Computed values

We ran r2SCAN+U on orthorhombic MgNi₂O₃ in Immm and found that its one-dimensional rms displacement of Mg atoms at 298 K is 0.065 Å, its one-dimensional rms displacement of Ni atoms at 298 K is 0.059 Å and its one-dimensional rms displacement of O atoms at 298 K is 0.065 Å.

When D-type erbium pyrosilicate is calculated with r2SCAN, the dNN(Si–O) is 1.62 Å and the dNN(Er–O) is 2.22 Å.

When beta-krypton(II) fluoride is calculated with r2SCAN+rVV10, the V/N is 19.2 Å3/atom.

When La2OS2 in Pnma is calculated with r2SCAN, the band-gap shift per unit pressure is -39.7 meV/GPa, the theoretical V(dE_g/dV) is 2.39 eV, the theoretical slope of the minimum direct gap vs. ln(V/V0) is 2.39 eV and the bulk modulus B is 60.3 GPa.

When hexagonal CuI(101̄0) on tetragonal SnO₂(110) is calculated with r2SCAN+rVV10, the work of separation is 0.798 J/m^2, the shortest nearest-neighbor distance across the interface is 1.95 Å and the interfacial dipole is -0.910 eV.

When orthorhombic Ca₃WO₅Cl₂ in Pnma is calculated with r2SCAN, the b-axis hole mass mh,b is 1.2 m₀ and the mh* along c is 2.0 m₀.

When Fm-3m Ca(111) on Fd-3m YNi2(111) is calculated with r2SCAN+rVV10, the shortest nearest-neighbor distance across the interface is 2.81 Å.

We ran r2SCAN on orthorhombic Sr₂MnRh₂ in Immm and found that its E_form is -0.28 eV atom⁻¹.

When monoclinic CaSnAs₂O₈ in C2/m is calculated with PBEsol, the Debye characteristic temperature from elastic data is 405.6 K.

We ran r2SCAN+rVV10 on rhombohedral Th₂H₂TeSe₂ in R3̄m and found that its V/N is 23.1 Å3/atom.

We ran r2SCAN+rVV10 on orthorhombic CaSO₄(010) on ferroelectric orthorhombic ZrO₂(100) and found that its work of separation is 0.811 J/m^2, its shortest nearest-neighbor distance across the interface is 2.36 Å and its interfacial dipole is -0.564 eV.

When tetragonal Zr₄IrPd in P4/mcc is calculated with r2SCAN, the lightness (L*) is 81, the CIELAB a* (+ red, − green) is 1, the CIE 1976 b* coordinate is 7 and the CIELAB chroma is 7.

When V6GaAl in Pm-3 is calculated with r2SCAN, the unscreened free-carrier plasma energy ħω_p is 2.52 eV, the first (lowest) plasmon energy is 18.75 eV, the solar absorptivity of the opaque material is 41 %, the fraction of daylight transmitted by a 10-nm-thick film is 16 % and the absorptive part ε2 of the interband dielectric function averaged from 800 to 2500 nm is 44.

When the (104) surface plane of tetragonal Ca₄Mg₃Ag in P4/mmm (outermost layer Ca₄Mg₃Ag, subsurface Ca₄Mg₃Ag) is calculated with r2SCAN, the work function φ is 3.16 eV.

When orthorhombic CrPd₃Au₂ in Cmmm is calculated with r2SCAN, the elastic stiffness constant C11 is 203 GPa, the elastic stiffness constant C12 is 129 GPa, the elastic stiffness constant C13 is 156 GPa, the elastic stiffness constant C22 is 204 GPa, the elastic stiffness constant C23 is 144 GPa and the elastic stiffness constant C33 is 193 GPa.

We ran r2SCAN on La9Ga4 in I4/m and found that its real permittivity ε′ at 633 nm is -4.3 and its imaginary part of the relative permittivity at 633 nm is 27.